Calculated properties

We ran r²SCAN+U on NaAgCrO5 in C2/c and found that its conventional cell volume is 423.7 Å³ and its number of atoms in the cell is 32.
We ran PET-MAD-S 1.6 (machine-learned potential) on ScF3 in R-3c and found that its conventional cell volume (hexagonal axes, Z = 6) is 391.1 Å³ and its volume per atom is 16.30 Å³.
When galena (PbS) in Fm-3m is calculated with GGA-PBE, the conventional cell volume (8 atoms) is 215.9 Å³ and the volume per atom is 26.99 Å³.
We ran GFN1-xTB (tight binding) on CSi5 in No. 12 and found that its conventional cell volume is 434.4 Å³, its number of atoms in the cell is 24 and its volume per atom is 18.10 Å³.
We ran r²SCAN on Al4NPSb2 in No. 6 and found that its conventional cell volume (Z = 1) is 169.2 Å³.
We ran GGA-PBEsol on FePtPdMn in No. 119 (remark: not the ground state) and found that its conventional cell volume is 109.9 Å³ and its number of formula units Z is 2.
When TlCuO2 in P63/mmc is calculated with r²SCAN, the conventional cell volume (8 atoms) is 122.8 Å³.
We ran rVV10 on InGaTe2 in No. 156 and found that its conventional cell volume is 274.1 Å³ and its number of atoms in the cell is 8.
We ran r²SCAN+rVV10 on Zr2OS3 in No. 11 and found that its conventional cell volume is 244.7 Å³, its number of formula units Z is 2 and its volume per atom is 20.39 Å³.
We ran r²SCAN on V2Ru3Ga in No. 123 and found that its conventional cell volume (Z = 1) is 80.22 Å³ and its volume per atom is 13.37 Å³.
We ran MACE-MPA-0 (machine-learned potential) on SrAuP in I-4m2 and found that its conventional cell volume (12 atoms) is 284.3 Å³.
We ran HSE on AuPd4Sn in No. 6 and found that its conventional cell volume (Z = 1) is 97.38 Å³ and its volume per atom is 16.23 Å³.
We ran r²SCAN+rVV10 on LaBr4O2(ClO2) in No. 1 and found that its conventional cell volume is 212.3 Å³ and its number of atoms in the cell is 10.
When AgGeP in No. 160 is calculated with PET-OMAD-S (machine-learned potential), the conventional cell volume (hexagonal axes, Z = 3) is 165.0 Å³.
When Tc in Fm-3m is calculated with PW91, the conventional cell volume is 58.11 Å³ and the number of atoms in the cell is 4.
We ran r²SCAN+D4 on RaZnAlSbTe2 in P2221 and found that its conventional cell volume is 390.0 Å³, its number of atoms in the cell is 12 and its volume per atom is 32.50 Å³.